compound, space group, case, theory, result
hexagonal GaN, -, +2.4% [1-100] uniaxial strain, GGA-PBEsol, ΔE vs. the undeformed cell 5.762 meV atom⁻¹; uniaxial stress σ (positive in tension) 6.915 GPa
Au2Tl2Se3S, Amm2, -1.2% [010] uniaxial strain, HISS, ΔE vs. the undeformed cell 0.353 meV atom⁻¹; uniaxial stress σ (positive in tension) -0.346 GPa
TiO2-II, Pbcn, -1.2% uniaxial strain along [010], r²SCAN, ΔE vs. the undeformed cell 1.052 meV atom⁻¹; uniaxial stress σ (positive in tension) -2.758 GPa
AlZnBO4, I-4, "biaxially strained by +1.6% in the (001) plane, cell otherwise fixed", vdW-DF-cx, ΔE vs. the undeformed cell 5.010 meV atom⁻¹; mean in-plane stress (negative in compression) 5.229 GPa